First-principles data

At the PET-OMAD-S (machine-learned potential) level, ordered Mg0.5Zn0.5O (space group P4/nmm) shows an average lattice thermal conductivity at room temperature of 10.21 W/m·K, a phonon thermal conductivity κ_ph in the plane normal to c at room temperature of 11.04 W/m·K, a κ_ph ∥ c at room temperature of 8.527 W/m·K and a direction-averaged lattice contribution to the thermal conductivity at room temperature with every element isotopically pure of 10.40 W/m·K.
At the vdW-DF2 level, CoPSiO (space group Pmc21) (remark: doubtful: it includes the strain energy of another functional's geometry) shows an E_form of -0.8 eV per atom.
According to AFQMC on cohesion (against r2SCAN), PbZn2F6 (space group P-31m) has an AFQMC correction to the cohesive energy of 0.01 eV per atom.
According to r²SCAN, SrLa2Ir9 (space group R-3m) has an EFG V_zz (Sr) of 8.08 ×10²¹ V/m², an EFG asymmetry (Sr) of 0.00, a magnitude of e²qQ/h at the Sr site of 59.6 MHz, a position of the highest-frequency peak in the strontium NQR spectrum of 9.93 MHz and an EFG asymmetry (La) of 0.00.